Calculated properties

U$_{2}$O$_{2}$Cl$_{5}$ (No. 65)
functional: r²SCAN+U
formation energy per atom: -2.5 eV atom⁻¹
experiment: U2O2Cl5 (phase not stated): formation enthalpy -2197.4 kJ/mol (single crystal, 298.15 K, solution calorimetry)

VMoF8 (Amm2)
functional: r²SCAN+U+rVV10
formation energy per atom: -2.7 eV atom⁻¹